DFT results

GAM predicts that hexagonal Sn3Ag2 (P63/mmc) (remark: doubtful: it includes the strain energy of another functional's geometry) has a formation energy of 0.22 eV per atom. HSE06 gives orthorhombic InBiSe (Pnma) a calculated band gap of 1.15 eV. r2SCAN+rVV10 predicts that K2Cu2NpTe4 (C2/m) has a mean Bader charge (K) of 0.79 e, a mean Bader charge (Cu) of 0.21 e, a mean Bader charge (Np) of 1.67 e and a mean Bader charge (Te) of -0.92 e. r2SCAN+rVV10 predicts that TlF (P4/nmm) has a magnetic moment of 0.00 μB per atom.